Simulation summary

HSE06 predicts that CaGeSe2 (Pmn21, no. 31) has a computed Eg^dir of 1.41 eV and a computed SOC-corrected band gap of 1.35 eV.
PBEsol predicts that Sr3CuAg2As3 (R32, no. 155) (at a pressure of 6 GPa) has a lowest zone-centre optic mode frequency (negative when imaginary) of 70.27 1/cm.
r2SCAN+rVV10 gives NaScIn2I6 (R3) a scandium 3d occupation number per atom of 1.6, an indium 5s occupation number per atom of 2.0, a band center ε_5s − E_VBM of occupied In states of -2.58 eV, an indium 5p occupation number per atom of 0.9, an iodine 5p occupation number per atom of 5.4 and a band center ε_5p − E_VBM of occupied I states of -1.97 eV.
PET-MAD-S 1.6 (machine-learned potential) gives KScS2 (C2) a lowest zone-centre optic mode frequency (negative when imaginary) of 36.41 1/cm.
r2SCAN+U+rVV10 gives CsPbVBr6 (C2, no. 5) a Curie–Weiss temperature of 7.4 K.
r2SCAN+rVV10 with HSE06 band edges predicts that trigonal Te(10-10) covered by tetragonal Mo5Si3(110) (remark: this method failed a lab check: a barrier's change between two metals on one substrate) has an Ec − EF at the interface of 0.273 eV and an EF − Ev at the interface of 0.139 eV.
r2SCAN gives V2FePd (P4/mmm, no. 123) an average Bader volume of V of 10.3 Å^3, an average Bader volume of Fe of 13.5 Å^3 and an average Bader volume of Pd of 17.4 Å^3.
r2SCAN with HSE06 band edges predicts that NbCr2 on InAlP2(001) (remark: this method failed its lab check) has an Ec − EF at the interface of 0.88 eV and an EF − Ev at the interface of 1.35 eV.